Computed values

formula	symmetry	theory	result
IrCoHf₂Sb₂	#6	r²SCAN	mean Bader charge (Hf) 1.66 e; mean Bader charge (Co) -0.98 e; mean Bader charge (Ir) -1.77 e; mean Bader charge (Sb) -0.29 e
HgCaTlBr₅	#15	r2SCAN+rVV10	mean Bader charge (Tl) 0.73 e; mean Bader charge (Ca) 1.56 e; mean Bader charge (Hg) 0.72 e; mean Bader charge (Br) -0.60 e
AlGa₂InSe₆	#15	r2SCAN+rVV10	mean Bader charge (In) 1.28 e; mean Bader charge (Ga) 1.11 e; mean Bader charge (Al) 2.20 e; mean Bader charge (Se) -0.95 e
Al₅Ru₆Si	#65	r²SCAN	mean Bader charge (Ru) -1.85 e; mean Bader charge (Al) 2.10 e; mean Bader charge (Si) 0.59 e
Sc₄AuSe₃	#13	r²SCAN	mean Bader charge (Au) -2.04 e; mean Bader charge (Sc) 1.63 e; mean Bader charge (Se) -1.49 e
Sn₃BiTe₆	#11	r2SCAN+rVV10	mean Bader charge (Bi) 0.77 e; mean Bader charge (Sn) 0.76 e; mean Bader charge (Te) -0.51 e
InLa₃B	#221	r²SCAN	mean Bader charge (La) 1.20 e; mean Bader charge (In) -1.87 e; mean Bader charge (B) -1.72 e
K₄FrF₅	#12	r²SCAN	mean Bader charge (Fr) 0.90 e; mean Bader charge (K) 0.88 e; mean Bader charge (F) -0.88 e
Nd₃CBr₅	#2	r2SCAN+rVV10	mean Bader charge (Nd) 1.72 e; mean Bader charge (C) -1.46 e; mean Bader charge (Br) -0.74 e
In₂SrSe₂S₂	#66	r2SCAN+rVV10	mean Bader charge (Sr) 1.57 e; mean Bader charge (In) 1.24 e; mean Bader charge (Se) -0.95 e; mean Bader charge (S) -1.07 e
Ti₆CBr₁₂	#2	r2SCAN+U+rVV10	mean Bader charge (Ti) 1.64 e; mean Bader charge (C) -2.19 e; mean Bader charge (Br) -0.64 e
Cr₃Zn₂MgO₈	#166	r2SCAN+U	mean Bader charge (Mg) 1.75 e; mean Bader charge (Zn) 1.35 e; mean Bader charge (Cr) 1.93 e; mean Bader charge (O) -1.28 e
La2Au3InGe4	P-4m2	r²SCAN	mean Bader charge (La) 1.61 e; mean Bader charge (Au) -0.98 e; mean Bader charge (In) 0.25 e; mean Bader charge (Ge) -0.14 e
RaPo	Fm-3m	r2SCAN+rVV10	mean Bader charge (Ra) 1.41 e; mean Bader charge (Po) -1.41 e
La2YPt2AgIn3	Amm2	r²SCAN	mean Bader charge (La) 1.49 e; mean Bader charge (Y) 1.73 e; mean Bader charge (Pt) -1.71 e; mean Bader charge (Ag) -0.85 e; mean Bader charge (In) -0.15 e
Nb₂TiHf	#216	r²SCAN	mean Bader charge (Hf) 0.44 e; mean Bader charge (Ti) 0.75 e; mean Bader charge (Nb) -0.59 e